DFT results

1. ordered Ge0.875Si0.125 (P-4m2, #115): MACE-MPA-0 (machine-learned potential) unit cell volume (8 atoms) 183.3 Å³, volume per atom 22.91 Å³
2. HgIn2Se2 (P-6m2): r2SCAN unit cell volume (5 atoms) 161.8 Å³
3. silver indium disulfide (R-3m, #166): PBE unit cell volume (hexagonal axes) 244.1 Å³, number of formula units Z 3, volume per atom 20.34 Å³
4. Cu1 Nb3 O8 (P21/m, #11): r²SCAN+U+rVV10 unit cell volume 360.5 Å³, number of atoms in the cell 24, volume per atom 15.02 Å³